[r2SCAN] Ta5N6 (space group P63/mcm): thermal pressure coefficient along the a axis at 300 K = 5.2 MPa/K, temperature derivative of thermal pressure in the b direction at 300 K = 5.2 MPa/K, thermal pressure slope ∂Pth/∂T along c at 300 K = 5.0 MPa/K
[BEEF-vdW] Ti4AsN2S (space group P-6m2): density of states within about 0.2 eV of the Fermi energy = 0.369 states/eV per atom
[HSE06 with spin–orbit coupling] ordered Ga₀.₂₅Al₀.₇₅Sb (space group P4̄3m): ratio of electrical conductivity to relaxation time at 600 K without doping = 0.00049 ×10¹⁸ per Ω m s, ratio of electrical conductivity to relaxation time at 900 K without doping = 0.016 ×10¹⁸ per Ω m s
[r2SCAN] Pb4Zr3TiO12 (space group I4mm): spontaneous polarisation = 81.1 μC cm⁻², upper bound on the polarization switching barrier = 44.5 meV per atom, polar double-well depth (upper bound) = 44.5 meV per atom, ideal polarisation reversal field (upper limit) = 9.6 MV/cm, total-energy difference E(nonpolar reference) − E(polar) = 44.5 meV per atom
[r2SCAN] Y₃RuGa (space group Fmmm), 99Ru Mössbauer effect: chemical isomer shift of Ru relative to ruthenium metal = 0.12 mm/s, Ru quadrupole coupling constant = -0.88 mm/s, Vzz(Ru) = -11.4 ×10²¹ V/m², Ru-site field-gradient asymmetry parameter = 0.27
[r2SCAN] CoSi2 on 3C-SiC(110): interface energy = 2.25 J/m²
[r2SCAN] Rh₂Al₉ (space group P2₁/c), evaluated at temperature T = 300 K: 50% thermal conductivity accumulation frequency = 61 cm⁻¹, 90% thermal conductivity accumulation frequency = 143 cm⁻¹
[r2SCAN+rVV10] a-HfNbZrOx (Hf:Nb:Zr = 54:24:22) (remark: a learned potential made the glass): dens. = 7.303 g/cm3, elastic modulus = 123.039 GPa, average cation CN = 6.354, average bond length = 2.086 angstrom, formation energy = -3.467 eV atom⁻¹
[r2SCAN+rVV10] Li4CaLaSbTe2Se (space group P3m1), neutral Se vacancy: net magnetic moment of the vacancy supercell relative to the pristine supercell = 0.00 Bohr magnetons
[r2SCAN] Y2Cu3Ga4Al (space group P-4m2): unscreened plasma frequency = 5.29 eV, Fermi velocity vF (rms) = 7.40 ×10⁵ m/s, ρ0 × λ = 13.8 ×10⁻¹⁶ Ω m², lowest Drude plasma frequency = 4.49 eV, largest intraband plasma frequency = 5.65 eV, resistivity–mean free path product along the best axis = 12.3 ×10⁻¹⁶ Ω m²
[r2SCAN] Ce₃Pd₂₀Si₆ (space group Fm3̄m): magnetization M = 0.00 μB/atom
[r2SCAN with HSE06 band edges] Ba₂VN₃ (space group Cmce), Er replacing Ba, Wyckoff position 8f (0, 0.14, 0.58), at the chemical potential limit most favorable to the defect (remark: further charges may be stable): defect formation energy at the valence band maximum (q = +1) = -0.81 eV, defect formation energy at the valence band maximum (q = 0) = 1.57 eV